DFT results

formula  symmetry  system  theory  result
MgFeSn2O6  P1  -  r2SCAN+U  energy above the convex hull 19 meV/atom; ρ_calc 5.97 g/cm^3; heat of formation with spin-orbit effects included -2.059 eV/atom
wurtzite ZnO  -  uniaxial strain ∥ [1-100]: -1%  optB88-vdW  lowest q = 0 optical phonon frequency ν_opt (minus sign if imaginary) 92.47 cm⁻¹
YZrGe  P4/nmm  -  HSE06  lowest q = 0 optical phonon frequency ν_opt (minus sign if imaginary) 106.4 cm⁻¹
Y5Pt2Sb  I4/mcm  -  r2SCAN  spectral width of the indefinite-permittivity range 0.00 eV; average interband contribution to Im(ε) in the 800–2500 nm range 35